{"compound": "In3Ga3Se2STe3", "space_group": "P1", "method": "HSE06+D3", "unit cell volume [Å³]": 359.6, "number of atoms in the cell": 12, "volume per atom [Å³]": 29.97}
{"compound": "ZnSc₂Se₄ (zinc scandium selenide)", "space_group": "I4̄2m, tetragonal", "method": "PBE", "cell volume [Å³]": 407.0, "number of formula units Z": 2}
{"compound": "Sr2MnTeO6", "space_group": "Fm-3m", "method": "PBEsol", "remark": "not the ground state", "cell volume [Å³]": 513.1, "number of atoms in the cell": 40}
{"compound": "MgCdS₂ (magnesium cadmium sulfide)", "space_group": "R3̄m, rhombohedral", "method": "LAK", "unit-cell volume (hexagonal axes) [Å³]": 234.5, "number of formula units Z": 3, "volume per atom [Å³]": 19.54}